First-principles data

crystal & symmetry & functional & result \\
\hline
LuNi$_5$ & P6/mmm & r2SCAN & unit cell volume 77.46 Å³; number of atoms in the cell 6 \\
Cd2Hg4Se3S3 & P1 & r2SCAN & unit cell volume (Z = 1) 331.4 Å³ \\
BaTaIrO$_6$ & P312 & PBEsol & unit cell volume 138.2 Å³; number of formula units Z 1 \\
CsBiF$_6$ & R-3 & r2SCAN & unit cell volume (hexagonal axes) 449.5 Å³; number of atoms in the cell 24 \\